First-principles data

baddeleyite (ZrO2), complex formed by a fluorine dopant on an oxygen site and a zirconium monovacancy (FO–VZr) | r²SCAN (remark: the host may rearrange around F_O–v_Zr(+1); F_O–v_Zr can rearrange into a lower defect; the host may rearrange around v_Zr(0); v_Zr can rearrange into a lower defect) | association energy for (F_O-V_Zr)^{+} formed from F_O^{+} + V_Zr^{0} (isolated defects minus complex): 0.41 eV
wurtzite GaN [P63mc], As on N's site next to Mg on Ga's site | HSE (remark: As_N–Mg_Ga(+3) has rearranged away from the named sites; As_N–Mg_Ga can rearrange into a lower defect) | association energy for (As_N-Mg_Ga)^{3+} formed from As_N^{+} + Mg_Ga^{0} + 2 h⁺ (isolated defects minus complex): 1.90 eV